Simulation summary

| compound | space group | expt. | functional | remark | result |
|---|---|---|---|---|---|
| La2YAs3 | P-3m1 | - | r2SCAN+rVV10 | - | ΔE_hull 12 meV atom⁻¹; cohesion energy 5.48 eV/atom; density of states at the Fermi level 0.05 per eV per atom; Sommerfeld parameter γ from the bare DOS at EF 0.66 mJ/(mol K²); D_calc 5.90 g/cm³ |
| TlReCl6 | C2/c | - | r2SCAN+rVV10 | - | ΔE_hull 8 meV atom⁻¹; cohesion energy 3.28 eV/atom; density of states at the Fermi level 0.46 per eV per atom; Sommerfeld parameter γ from the bare DOS at EF 8.64 mJ/(mol K²); D_calc 4.76 g/cm³; spin-orbit-corrected formation energy per atom -0.970 eV/atom |
| La2NiSi3 | Fmmm | - | DFT (r2SCAN) | - | ΔE_hull 6 meV atom⁻¹; cohesion energy 5.29 eV/atom; density of states at the Fermi level 0.66 per eV per atom; Sommerfeld parameter γ from the bare DOS at EF 9.30 mJ/(mol K²); D_calc 5.51 g/cm³ |
| IrZn | C2/m, No. 12 | - | DFT (r2SCAN) | - | ΔE_hull 0.0 meV atom⁻¹; cohesion energy 4.54 eV/atom; density of states at the Fermi level 0.26 per eV per atom; Sommerfeld parameter γ from the bare DOS at EF 1.20 mJ/(mol K²); D_calc 15.41 g/cm³; spin-orbit-corrected formation energy per atom -0.231 eV/atom |
| W3Ir2N | P4132 | - | DFT (r2SCAN) | - | ΔE_hull 119 meV atom⁻¹; cohesion energy 7.40 eV/atom; density of states at the Fermi level 0.72 per eV per atom; Sommerfeld parameter γ from the bare DOS at EF 10.20 mJ/(mol K²); D_calc 19.82 g/cm³; spin-orbit-corrected formation energy per atom -0.226 eV/atom |
| Ca3AgC | P-1, No. 2 | - | DFT (r2SCAN) | - | ΔE_hull 102 meV atom⁻¹; cohesion energy 3.48 eV/atom; density of states at the Fermi level 0.69 per eV per atom; Sommerfeld parameter γ from the bare DOS at EF 8.10 mJ/(mol K²); D_calc 2.87 g/cm³ |
| EuPd3 | Pm-3m, No. 221 | - | DFT (r2SCAN) | - | ΔE_hull 42 meV atom⁻¹; density of states at the Fermi level 1.51 per eV per atom; Sommerfeld parameter γ from the bare DOS at EF 14.24 mJ/(mol K²); D_calc 10.92 g/cm³ |
| Tb2ReB6 | Pbam, No. 55 | - | DFT (r2SCAN) | 4f levels left out | ΔE_hull 0.0 meV atom⁻¹; density of states at the Fermi level 0.18 per eV per atom; Sommerfeld parameter γ from the bare DOS at EF 3.87 mJ/(mol K²); D_calc 9.61 g/cm³; spin-orbit-corrected formation energy per atom -0.669 eV/atom |
| Pt9AgSn2 | P4/mmm, No. 123 | - | DFT (r2SCAN) | - | ΔE_hull 31 meV atom⁻¹; cohesion energy 5.29 eV/atom; density of states at the Fermi level 0.80 per eV per atom; Sommerfeld parameter γ from the bare DOS at EF 22.6 mJ/(mol K²); D_calc 18.08 g/cm³; spin-orbit-corrected formation energy per atom -0.214 eV/atom |
| Sc3Ir4Ga | R-3m, No. 166 | - | DFT (r2SCAN) | - | ΔE_hull 15 meV atom⁻¹; cohesion energy 6.41 eV/atom; density of states at the Fermi level 0.02 per eV per atom; Sommerfeld parameter γ from the bare DOS at EF 0.40 mJ/(mol K²); D_calc 12.81 g/cm³; spin-orbit-corrected formation energy per atom -0.959 eV/atom |
| TiV12Mo6 | P-1, No. 2 | - | DFT (r2SCAN) | - | ΔE_hull 26 meV atom⁻¹; cohesion energy 5.05 eV/atom; density of states at the Fermi level 1.05 per eV per atom; Sommerfeld parameter γ from the bare DOS at EF 46.9 mJ/(mol K²); D_calc 7.63 g/cm³ |
| VRh2Au2 | I4/mmm, No. 139 | - | DFT (r2SCAN) | - | ΔE_hull 78 meV atom⁻¹; cohesion energy 4.66 eV/atom; density of states at the Fermi level 0.67 per eV per atom; Sommerfeld parameter γ from the bare DOS at EF 7.90 mJ/(mol K²); D_calc 14.21 g/cm³; spin-orbit-corrected formation energy per atom -0.188 eV/atom |
| Rb3LiCu2Br8 | P-3m1, No. 164 | - | r2SCAN+rVV10 | - | ΔE_hull 65 meV atom⁻¹; cohesion energy 2.96 eV/atom; density of states at the Fermi level 0.43 per eV per atom; Sommerfeld parameter γ from the bare DOS at EF 14.3 mJ/(mol K²); D_calc 3.96 g/cm³ |
| Nb2MoMn | Fm-3m, No. 225 | - | DFT (r2SCAN) | - | ΔE_hull 72 meV atom⁻¹; cohesion energy 5.45 eV/atom; density of states at the Fermi level 0.39 per eV per atom; Sommerfeld parameter γ from the bare DOS at EF 3.64 mJ/(mol K²); D_calc 8.91 g/cm³ |
| Ba3Pd2Bi7 | Cmmm | - | r2SCAN+rVV10 | - | ΔE_hull 42 meV atom⁻¹; cohesion energy 3.46 eV/atom; density of states at the Fermi level 0.57 per eV per atom; Sommerfeld parameter γ from the bare DOS at EF 16.2 mJ/(mol K²); D_calc 9.15 g/cm³; spin-orbit-corrected formation energy per atom -0.672 eV/atom |
| Sc5RhGa4 | P4/mmm, No. 123 | - | DFT (r2SCAN) | - | ΔE_hull 36 meV atom⁻¹; cohesion energy 4.42 eV/atom; density of states at the Fermi level 0.46 per eV per atom; Sommerfeld parameter γ from the bare DOS at EF 10.9 mJ/(mol K²); D_calc 5.52 g/cm³ |
| Cr2CoNi3 | P2/c, No. 13 | - | DFT (r2SCAN) | - | ΔE_hull 107 meV atom⁻¹; cohesion energy 4.18 eV/atom; density of states at the Fermi level 0.98 per eV per atom; Sommerfeld parameter γ from the bare DOS at EF 13.86 mJ/(mol K²); D_calc 8.28 g/cm³ |
| Ti4NbB6 | Cmmm | - | DFT (r2SCAN) | - | ΔE_hull 32 meV atom⁻¹; cohesion energy 6.58 eV/atom; density of states at the Fermi level 0.42 per eV per atom; Sommerfeld parameter γ from the bare DOS at EF 11.0 mJ/(mol K²); D_calc 5.18 g/cm³ |
| MgPd5 | Cmmm, No. 65 | - | DFT (r2SCAN) | - | ΔE_hull 0.0 meV atom⁻¹; cohesion energy 4.04 eV/atom; density of states at the Fermi level 1.01 per eV per atom; Sommerfeld parameter γ from the bare DOS at EF 14.22 mJ/(mol K²); D_calc 10.23 g/cm³ |
| BaPt2Sb2 | C2/m | Sommerfeld coefficient 8.6 mJ/(mol K²) (monoclinic variant of CaBe2Ge2 type, polycrystal) | DFT (r2SCAN) | - | ΔE_hull 0.0 meV atom⁻¹; cohesion energy 4.60 eV/atom; density of states at the Fermi level 0.50 per eV per atom; Sommerfeld parameter γ from the bare DOS at EF 5.85 mJ/(mol K²); D_calc 10.51 g/cm³; spin-orbit-corrected formation energy per atom -0.869 eV/atom |
| BaAg6In4 | P-6, No. 174 | - | DFT (r2SCAN) | - | ΔE_hull 45 meV atom⁻¹; cohesion energy 2.81 eV/atom; density of states at the Fermi level 0.46 per eV per atom; Sommerfeld parameter γ from the bare DOS at EF 11.9 mJ/(mol K²); D_calc 8.27 g/cm³ |
| Ag4GeTe4 | Cmcm, No. 63 | - | r2SCAN+rVV10 | - | ΔE_hull 57 meV atom⁻¹; cohesion energy 2.99 eV/atom; density of states at the Fermi level 0.05 per eV per atom; Sommerfeld parameter γ from the bare DOS at EF 1.17 mJ/(mol K²); D_calc 6.62 g/cm³; spin-orbit-corrected formation energy per atom -0.009 eV/atom |
| LaYPd5Si2 | P4/mmm | - | DFT (r2SCAN) | - | ΔE_hull 37 meV atom⁻¹; cohesion energy 5.13 eV/atom; density of states at the Fermi level 0.34 per eV per atom; Sommerfeld parameter γ from the bare DOS at EF 7.29 mJ/(mol K²); D_calc 8.48 g/cm³ |
| Nb6MnCu | I4/mmm, No. 139 | - | DFT (r2SCAN) | - | ΔE_hull 110 meV atom⁻¹; cohesion energy 5.63 eV/atom; density of states at the Fermi level 1.08 per eV per atom; Sommerfeld parameter γ from the bare DOS at EF 20.32 mJ/(mol K²); D_calc 8.34 g/cm³ |